{"formula": "cubic silver(I) molybdate (Ag2MoO4)", "xc": "r2SCAN, harmonic", "first phonon band gap edge ratio from r2SCAN (upper/lower, 1 when there is no gap)": 1.42, "r2SCAN zero-point vibrational energy [meV/atom]": 52.5, "vibrational entropy S_vib at 298 K (r2SCAN) [J/(mol K)]": 226.8, "experimental value": "standard entropy 213 J/(mol K) (298.15 K)"}
{"formula": "tetragonal La2Ni3RuSn4", "sg": "P-4m2", "xc": "r²SCAN", "convex hull distance ΔE_hull [meV/atom]": 36, "cohesive energy per atom [eV atom⁻¹]": 4.65, "total density of states (TDOS) at E_F [per eV per atom]": 0.54, "unenhanced Sommerfeld coefficient γ [mJ/(mol K²)]": 12.8, "calculated density [g/cm3]": 8.29, "formation energy per atom including spin-orbit coupling [eV atom⁻¹]": -0.533}
{"formula": "monoclinic Mg3Pd2Zn4", "sg": "C2/m", "xc": "r²SCAN", "convex hull distance ΔE_hull [meV/atom]": 56, "cohesive energy per atom [eV atom⁻¹]": 2.53, "total density of states (TDOS) at E_F [per eV per atom]": 0.26, "unenhanced Sommerfeld coefficient γ [mJ/(mol K²)]": 5.58, "calculated density [g/cm3]": 6.24}
{"formula": "orthorhombic Sc2Pd5Sn", "sg": "Pbam", "xc": "r²SCAN", "convex hull distance ΔE_hull [meV/atom]": 47, "cohesive energy per atom [eV atom⁻¹]": 4.81, "total density of states (TDOS) at E_F [per eV per atom]": 0.60, "unenhanced Sommerfeld coefficient γ [mJ/(mol K²)]": 11.28, "calculated density [g/cm3]": 9.22, "formation energy per atom including spin-orbit coupling [eV atom⁻¹]": -0.826}
{"formula": "monoclinic Mg5Ru", "sg": "C2/m", "xc": "r²SCAN", "convex hull distance ΔE_hull [meV/atom]": 54, "cohesive energy per atom [eV atom⁻¹]": 2.48, "total density of states (TDOS) at E_F [per eV per atom]": 0.41, "unenhanced Sommerfeld coefficient γ [mJ/(mol K²)]": 5.88, "calculated density [g/cm3]": 3.19}
{"formula": "Ni2Si", "sg": "I4/mmm", "xc": "PBEsol+DMFT", "Sommerfeld parameter γ [mJ/(mol K²)]": 6.234}
{"formula": "cubic MnCoIrGe", "sg": "F-43m", "xc": "r²SCAN", "convex hull distance ΔE_hull [meV/atom]": 0.0, "cohesive energy per atom [eV atom⁻¹]": 5.09, "total density of states (TDOS) at E_F [per eV per atom]": 0.25, "unenhanced Sommerfeld coefficient γ [mJ/(mol K²)]": 2.36, "calculated density [g/cm3]": 12.1, "formation energy per atom including spin-orbit coupling [eV atom⁻¹]": -0.339}
{"formula": "orthorhombic K8Bi2Se", "sg": "Immm", "xc": "r2SCAN+rVV10", "phonon contribution to the entropy (T = 50 K) [J/(mol K)]": 125, "phonon contribution to the entropy (T = 100 K) [J/(mol K)]": 271, "phonon contribution to the entropy (T = 200 K) [J/(mol K)]": 447, "phonon contribution to the entropy (T = 298 K) [J/(mol K)]": 553, "phonon contribution to the entropy (T = 600 K) [J/(mol K)]": 744, "phonon contribution to the entropy (T = 1000 K) [J/(mol K)]": 883}
{"formula": "LaGd2Mg3Ir2Pt", "sg": "Amm2", "xc": "r²SCAN", "convex hull distance ΔE_hull [meV/atom]": 0.0, "cohesive energy per atom [eV atom⁻¹]": 4.88, "total density of states (TDOS) at E_F [per eV per atom]": 0.54, "unenhanced Sommerfeld coefficient γ [mJ/(mol K²)]": 11.34, "calculated density [g/cm3]": 9.48, "formation energy per atom including spin-orbit coupling [eV atom⁻¹]": -0.748}
{"formula": "rhombohedral ZrNbAl3Ga", "sg": "R3m", "xc": "PBEsol+DMFT", "Sommerfeld parameter γ [mJ/(mol K²)]": 5.406}
{"formula": "rhombohedral Co3AgPt2Sb6", "sg": "R-3", "xc": "PBEsol+DMFT", "Sommerfeld parameter γ [mJ/(mol K²)]": 23.68}
{"formula": "trigonal Ba3GaSb2O9", "sg": "P-3m1", "xc": "r²SCAN", "convex hull distance ΔE_hull [meV/atom]": 30, "cohesive energy per atom [eV atom⁻¹]": 4.98, "total density of states (TDOS) at E_F [per eV per atom]": 0.05, "unenhanced Sommerfeld coefficient γ [mJ/(mol K²)]": 1.8, "calculated density [g/cm3]": 6.98, "formation energy per atom including spin-orbit coupling [eV atom⁻¹]": -2.333}